At the Boltzmann equation in r2SCAN+rVV10, with Hg's mass set to 112.4 level, monoclinic HgMg<sub>2</sub>Te<sub>3</sub> (Cc) (temperature: 300, grain: 20, mass of: Hg, mass: 112.4) shows a four-phonon contribution to the total scattering rate of heat-carrying phonons at room temperature with one element's mass modified (BTE, r2SCAN) of 27.4 %, a Λ<sub>50</sub> at room temperature (phonon BTE, r2SCAN, mass of one element changed) of 92.0 nm, a BTE-calculated LTC along the a axis at room temperature using r2SCAN with one element assigned a different mass of 1.78 W/m-K, a κ<sub>L</sub> along b at room temperature (r2SCAN, phonon BTE, modified mass for one element) of 1.53 W/m-K, a κ<sub>L</sub> along c at room temperature (r2SCAN BTE, mass of one atomic species changed) of 1.79 W/m-K and a mean phonon thermal conductivity κ<sub>ph</sub> for 20 nm grains at room temperature from the Boltzmann transport equation with r2SCAN force constants and an altered mass for one atomic species of 0.63 W/m-K.